Calculated properties

Substitutional tin on the bismuth site (site 2 of 2) in Bi₂IrO₆ (Pc) (12.5% Sn doping) was studied in PBEsol (remark: doubtful: the cells may differ in a second way, such as a distortion that only some of them made, so their differences needn't come from the stated change), where its average DOS within approximately ±0.4 eV of the Fermi level equals 0.508 states/eV per atom. Within r2SCAN, CaSr₈Ba₆ (R-3) is found to have an average Bader volume of Ba of 57.1 Å³, an average Bader volume of Sr of 61.0 Å³ and an average Bader volume of Ca of 78.7 Å³. Within r2SCAN+rVV10, C3H7N9O (P21/c) is found to have a hole effective mass at 3° from the c axis of 4.3 mₑ, an effective mass of holes in the b direction of 12 mₑ and a hole mass 3° off the bc-plane normal of 30 mₑ. Ru₄GeSi (P4/mmm) (lattice parameters set to Pt₄GeSi values) was studied in HISS, where its average DOS within approximately ±0.2 eV of the Fermi level equals 0.934 states/eV per atom. Within r2SCAN, CuRhLaCa (Amm2) is found to have a hyperbolic spectral bandwidth Δ(ħω) of 0.00 eV and an average interband dielectric loss factor ε″ over the 800–2500 nm band of 28. a-Si₀.₆₄N₀.₃₆:H (50 at.% H, mass density 1.859 g cm⁻³) was studied in r2SCAN+rVV10 (remark: a learned potential made the glass), where its electronic dielectric constant equals 3.94 and its static dielectric constant ε0 equals 5.92. SrGe₄O₉ (P321) was studied in HSE06, where its magnetic moment equals 0.00 μB/atom. Within r2SCAN, Pt₆NiW (I4/mmm) is found to have an imaginary part of the interband dielectric function at 3 eV of 18 and an imaginary part of the interband dielectric function at 5 eV of 6.2. CrMo₂ (P-3m1) was studied in r2SCAN, where its N_4d(EF) of Mo in states/(eV·Mo atom) equals 0.24 and its N_3d(EF) of Cr in states/(eV·Cr atom) equals 0.29. Within r2SCAN, AlAu₃La₂ (Pmm2) is found to have an imaginary part of the interband dielectric function at 0.5 eV of 106, an imaginary part of the interband dielectric function at 0.75 eV of 66, an imaginary part of the interband dielectric function at 1 eV of 36, an imaginary part of the interband dielectric function at 1.25 eV of 23, an imaginary part of the interband dielectric function at 1.5 eV of 17 and an imaginary part of the interband dielectric function at 2 eV of 11. Within r2SCAN, Ba4PtTi3O12 (P3m1) is found to have an electron band mass of 3.00 mₑ. Within r2SCAN, Ti₃C₂O (C2/m) is found to have an elastic modulus c44 of 174 GPa, an elastic modulus c55 of 176 GPa, an elastic modulus c66 of 176 GPa, an elastic modulus c15 of -2.5 GPa, an elastic modulus c25 of 8.4 GPa and an elastic modulus c35 of 2.4 GPa. Within r2SCAN+rVV10, Bi₄Sc₃Ca₂ (P2₁/c) is found to have a magnetisation μ0M of 0.047 T and a spin polarisation at the Fermi level of 94 %. Within PBEsol, the (1 1 0) surface plane of Ga₄CuCo₅ (P4/mmm) (film 4.0 angstroms in thickness) is found to have a work function of 4.66 eV. Within r2SCAN, Fe9ZnGe2 (I4/mmm) is found to have a hyperbolic spectral bandwidth Δ(ħω) of 0.00 eV and an average interband dielectric loss factor ε″ over the 800–2500 nm band of 31. Within r2SCAN, MnZr₂B₂ (P4/mbm) is found to have a width of the magnon spectrum of 221 meV and a spin-wave velocity along the fastest direction of 47 km s⁻¹.